r2SCAN+rVV10 gives α-Co₂Si (100)/tetragonal Ti₃Ge (100) a separation work of 5.14 J/m^2, a minimum atom–atom distance between film and substrate of 2.17 Å and a ΔΦ (Co₂Si relative to Ti₃Ge) of 0.130 eV.